{"formula": "AgAlS2", "sg": "P-4m2", "xc": "SG4", "volume of the conventional unit cell (4 atoms) [Å³]": 82.23}
{"formula": "chalcopyrite MgGeP2", "xc": "DFT-LDA", "volume of the unit cell [Å³]": 343.5, "number of atoms in the cell": 16}
{"formula": "α2-Au3Zn", "xc": "r2SCAN meta-GGA", "conventional cell volume (Z = 8) [Å³]": 531.8, "volume per atom [Å³]": 16.62}
{"formula": "YSc2InN", "sg": "P4/mmm", "xc": "rev-vdW-DF2", "unit-cell volume [Å³]": 95.19, "number of formula units Z": 1}
{"formula": "Ca3ScAu4", "sg": "P4/mmm", "xc": "PET-MAD-S 1.6 (machine-learned potential)", "conventional cell volume [Å³]": 180.0, "number of atoms in the cell": 8, "volume per atom [Å³]": 22.50}
{"formula": "YRu2Ga2C", "sg": "P4/mmm", "xc": "HSE06 hybrid DFT", "unit cell volume (6 atoms) [Å³]": 90.82}
{"formula": "SrMg2Hg6", "sg": "Immm", "xc": "r2SCAN meta-GGA", "unit cell volume [Å³]": 448.7, "number of formula units Z": 2}
{"formula": "TiZnAl", "sg": "P-6m2", "xc": "optPBE-vdW", "unit cell volume [Å³]": 47.35, "number of atoms in the cell": 3}
{"formula": "UOS", "sg": "P4/nmm", "xc": "PET-OMat-S (machine-learned potential)", "unit cell volume (Z = 2) [Å³]": 97.24, "volume per atom [Å³]": 16.21}
{"formula": "ScZn2", "sg": "Cmmm", "xc": "GGA-PBEsol", "unit cell volume [Å³]": 100.0, "number of formula units Z": 2, "volume per atom [Å³]": 16.67}
{"formula": "SrB4O7", "sg": "Pmn2_1", "xc": "r2SCAN+rVV10", "unit cell volume (24 atoms) [Å³]": 199.2}
{"formula": "GeSi3", "sg": "Imm2", "xc": "SevenNet-0 (machine-learned potential)", "unit-cell volume [Å³]": 340.6, "number of atoms in the cell": 16, "volume per atom [Å³]": 21.29}
{"formula": "Hf2CN", "sg": "P4/mmm", "xc": "PET-OMat-S (machine-learned potential)", "unit cell volume [Å³]": 48.39, "number of atoms in the cell": 4, "volume per atom [Å³]": 12.10}
{"formula": "Ti2AlSi2Ge", "sg": "C2", "xc": "GGA-PBE", "unit-cell volume [Å³]": 183.4, "number of formula units Z": 2, "volume per atom [Å³]": 15.28}
{"formula": "LiGeP", "sg": "R3m", "xc": "WC", "unit cell volume (hexagonal axes) [Å³]": 167.3, "number of atoms in the cell": 9, "volume per atom [Å³]": 18.58}
{"formula": "SnGe", "sg": "I2_12_12_1", "xc": "GGA-PBEsol", "unit cell volume (16 atoms) [Å³]": 456.8}
{"formula": "CsTlOF2", "sg": "C2/m", "xc": "HSE06 hybrid DFT", "unit cell volume (Z = 4) [Å³]": 489.2, "volume per atom [Å³]": 24.46}
{"formula": "YMn2H4", "sg": "I4_1/a", "xc": "r2SCAN meta-GGA", "conventional cell volume (Z = 4) [Å³]": 273.8, "volume per atom [Å³]": 9.780}
{"formula": "CuSn3Ge8Te12", "sg": "Cm", "xc": "r2SCAN+rVV10", "unit cell volume [Å³]": 1371, "number of formula units Z": 2}
{"formula": "Hf4BN3", "sg": "Pm-3m", "xc": "r2SCAN+rVV10", "conventional cell volume [Å³]": 96.16, "number of atoms in the cell": 8}
{"formula": "As2O3", "sg": "Pccn", "xc": "r2SCAN meta-GGA", "unit-cell volume [Å³]": 324.4, "number of atoms in the cell": 20}
{"formula": "RuCoNi", "sg": "C2/m", "xc": "GGA-PBEsol", "unit cell volume (Z = 4) [Å³]": 136.5, "volume per atom [Å³]": 11.37}
{"formula": "Sr2Cu2ZrS5", "sg": "C2/m", "xc": "r2SCAN meta-GGA", "volume of the conventional unit cell [Å³]": 413.8, "number of formula units Z": 2}
{"formula": "laurionite-type Pb(OH)I", "xc": "r2SCAN+rVV10", "unit cell volume [Å³]": 341.6, "number of formula units Z": 4}